Crystal & Space group & Case & Method & Result \\
\hline
Ga6P2AsSb3 & P3m1, #156 & +1.2% uniaxial strain along [0001] & DFT (r2SCAN) & mean ε_trans -0.205 % \\
GdB3O6 & C2/c, #15 & - & DFT (r2SCAN) & mean onsite force constant of the gadolinium atoms 201 N/m; mean onsite force constant of the boron atoms 594 N/m; mean onsite force constant of the oxygen atoms 396 N/m \\
PtNi2Cu5 & I4/mmm & - & HISS & calculated energy band gap 0.00 eV \\
Y2Co3Ni & R-3m, #166 & - & DFT (r2SCAN) & DOS at the Fermi level 0.30 per eV per atom \\